Calculated properties

According to r2SCAN+rVV10, Na2PbCl4 in Pbam has a net magnetic moment of 0.00 μB/formula unit.